Simulation summary

InOF (space group Fddd), fluorine 1s core state, reference: LiF, in space group 225 by r2SCAN meta-GGA -> XPS binding energy shift 0.83 eV, initial-state term of the binding energy shift ΔEB 2.25 eV, final-state screening contribution to the chemical shift -1.41 eV